First-principles data

Formula, Symmetry, Method, Result
LiCo2Si, Fm-3m, r²SCAN, cell volume V 158.2 Å³; number of formula units Z 4
Ti2MoCoIr2Si3, Amm2, MACE-MPA-0 (machine-learned potential), unit-cell volume 248.7 Å³; number of atoms in the cell 18
Hf3Rh, Cmcm, LDA, unit cell volume 298.7 Å³; number of atoms in the cell 16
SnWO5, Pmn2_1, LDA, unit cell volume (14 atoms) 194.2 Å³
Fe3GaIr2O9, P6_3/mcm, r²SCAN, volume of the unit cell 322.8 Å³; number of formula units Z 2; volume per atom 10.76 Å³
B2 RuAl, Pm-3m, PET-OMAD-S (machine-learned potential), unit cell volume 26.31 Å³; number of formula units Z 1
zinc-blende ZnTe, -, bond-order (force field), cell volume V 219.1 Å³; number of atoms in the cell 8
BaCaPt, I4/mmm, GGA-PBE, cell volume 379.0 Å³; number of formula units Z 4
CeNiGa2, Cmmm, r²SCAN, unit cell volume 303.0 Å³; number of formula units Z 4
Mn2SiO4, Fddd, HSE, cell volume V 631.7 Å³; number of formula units Z 8
TaSb2, I4/mmm, r²SCAN, unit cell volume (Z = 2) 128.5 Å³
InAl3As4, R3m, PET-OMAD-S (machine-learned potential), unit cell volume (hexagonal axes) 579.7 Å³; number of formula units Z 3
Cd7Se6Cl2, P-4m2, r²SCAN+rVV10, cell volume (Z = 1) 419.8 Å³
La3Y3Bi3TeSe2, Cm, HSE, volume of the unit cell 735.2 Å³; number of atoms in the cell 24
Ni2ZrAl, Fm-3m, "PET-OMat (a learned potential that was trained on PBE), at its own relaxed structure and not DFT's", unit cell volume (Z = 4) 228.3 Å³; volume per atom 14.27 Å³
MgFe2Cr3O8, R-3m, r²SCAN, unit-cell volume (hexagonal axes) 433.0 Å³; number of formula units Z 3
Cd2STe, P3m1, LDA, unit cell volume 113.3 Å³; number of formula units Z 1
Nb4Al3, P6/mmm, PET-OMAD-S (machine-learned potential), unit-cell volume 115.1 Å³; number of atoms in the cell 7
GaAl3N4, P3m1, vdW-DF-cx, conventional cell volume 87.05 Å³; number of formula units Z 1
Lu6Ni2Ga, Immm, r²SCAN, unit cell volume 805.3 Å³; number of atoms in the cell 36
Ga4AlP3As2, F222, GFN1-xTB (tight binding), volume of the unit cell 906.5 Å³; number of atoms in the cell 40
ScHf3Co4, Pmmm, r²SCAN, cell volume V 126.5 Å³; number of formula units Z 1; volume per atom 15.81 Å³
CsSc3Te4, R-3m, r²SCAN, "unit cell volume (hexagonal axes, 24 atoms) 742.3 Å³; volume per atom 30.93 Å³"
α-Ti, P63/mmc, PET-OMAD-S (machine-learned potential), volume of the conventional unit cell 33.43 Å³; number of atoms in the cell 2; volume per atom 16.72 Å³
CsK2HgCl5, Immm, r²SCAN+rVV10, unit cell volume (Z = 2) 565.6 Å³
ThCu2Al3, P6/mmm, r²SCAN, unit cell volume 102.8 Å³; number of atoms in the cell 6
polar orthorhombic ZrO2, -, GGA-PBEsol, volume of the unit cell 134.8 Å³; number of atoms in the cell 12; volume per atom 11.24 Å³
In2Ga3P4Sb, R3m, r²SCAN, volume of the conventional unit cell (hexagonal axes) 723.4 Å³; number of formula units Z 3; volume per atom 24.11 Å³
CaAgPO4, I-4, r²SCAN, cell volume V 231.3 Å³; number of formula units Z 2; volume per atom 16.52 Å³
WTeO6, R-3, r²SCAN, unit cell volume (hexagonal axes) 291.8 Å³; number of atoms in the cell 24
Cd3Sn2Se2Te3, C2/m, LDA, cell volume V 526.4 Å³; number of atoms in the cell 20
KAg2SbSe3S, Cm, GGA-PBEsol, cell volume V 430.8 Å³; number of atoms in the cell 16